Calculated properties

With AM05, we obtain for FeCr2 (Fmmm) (remark: other calculations of this phase find no net moment) a net moment of 1.78 μB/formula unit.
Calculations on TiMg4Pb3O12 (R3) with r²SCAN yield a magnetic moment of 0.00 μB per formula unit.
Calculations on CoFe2 (I4/mmm) with r2SCAN+rVV10 yield a total spin moment per formula unit of 7.41 μB.
Calculations on Fe3Sr4F14 (P-62m) with PBE+U (remark: another spin order may be lower) yield a net magnetic moment of 11.99 μB per formula unit.
With r²SCAN, we obtain for Al5Ru6Np (Cmmm) a total magnetic moment of 1.53 μB per formula unit.
With r2SCAN+rVV10, we obtain for Al3CsTe5 (P21/c) a total spin moment of 0.00 μB per formula unit.
With HSE, we obtain for Rb2TlInH4 (Pmc21) a total magnetization per formula unit of 0.00 μB.
With vdW-DF2, we obtain for MnBr2 (P-3m1) (remark: in its own antiferromagnetic order) a total spin moment per formula unit of 0.00 μB.
With r2SCAN+rVV10, we obtain for CuPd3Fe (Cmcm) a magnetic moment per formula unit of 4.16 μB.
With GGA-PBEsol, we obtain for RhSm2Ca5 (Cmcm) (remark: 4f moments left out) a magnetic moment per formula unit of 0.00 μB.
Calculations on NbCo5 (Cmmm) with r2SCAN+rVV10 yield a total spin moment per formula unit of 6.45 μB.
Calculations on GaSrAs (P3m1) with r²SCAN yield a net moment per formula unit of 0.00 μB.
Calculations on MnCs2Se2 (Ibam) with r2SCANh (remark: other calculations of this phase find no net moment) yield a net magnetic moment of 5.0 μB/formula unit.
Calculations on SrSnSe2 (P4/mmm) with r²SCAN yield a magnetic moment of 0.00 μB/formula unit.
Calculations on Hf2Cr (P4/nmm) with r2SCAN+rVV10 yield a magnetic moment of 0.00 μB per formula unit.
With r²SCAN, we obtain for Cs2SF6 (P4mm) a total magnetization per formula unit of 0.00 μB.
Calculations on CuSO4 (C2/c) with WC (remark: other calculations of this phase find no net moment) yield a magnetic moment of 1.00 μB per formula unit.
With r²SCAN, we obtain for LiCaF3 (R3c) a magnetic moment of 0.00 μB/formula unit.
Calculations on ilmenite NiTiO3 (R-3) with r2SCAN+rVV10 (remark: not the ground state) yield a total magnetic moment of 2.0 μB/formula unit.
With r2SCAN+U, we obtain for CoMgO3 (Pnma) a magnetic moment of 1.0 μB/formula unit.
Calculations on orthorhombic In2Ba2O5 with r²SCAN yield a magnetic moment of 0.00 μB per formula unit.
Calculations on thiogallate-type Al2CdSe4 with r²SCAN yield a magnetic moment per formula unit of 0.00 μB.
With r2SCAN+D4, we obtain for As2S3 (C2) a total spin moment of 0.00 μB per formula unit.
With r²SCAN, we obtain for Ta2CuO6 (P21/c) a net moment of 0.00 μB/formula unit.
With LDA, we obtain for Al4Ru3Fe (P4/mmm) (remark: another spin order may be lower) a magnetic moment of 1.56 μB per formula unit.
With r²SCAN, we obtain for Al6Co5Mn (Cmmm) a net magnetic moment of 1.64 μB/formula unit.
Calculations on TaTl3Se4 (I-43m) with HSE yield a net magnetic moment of 0.00 μB per formula unit.
With LAK, we obtain for Zr3Ca2O8 (P-1) a total spin moment of 0.00 μB/formula unit.
With r2SCAN+rVV10, we obtain for NaSiS2 (P2/m) a net magnetic moment of 0.00 μB per formula unit.
With HSE, we obtain for GaSbO3 (Pcca) a magnetic moment of 0.00 μB/formula unit.
Calculations on V4MgO8 (F-43m) with LDA (remark: another spin order may be lower) yield a magnetic moment of 5.39 μB per formula unit.
With r2SCAN+rVV10, we obtain for AlLiSiS4 (P-42c) a magnetic moment per formula unit of 0.00 μB.